formula; symmetry; system; functional; net spin moment of the cell [μB]; largest spin moment on one atom [μB]
Ga₂InO₆Sc; R3; neutral Sc vacancy, 40-atom cell; DFT (LDA); 3; 0.471
delafossite AgInO₂; -; P on the O site, 1 in 14; PBE+D3(BJ); 1; 0.393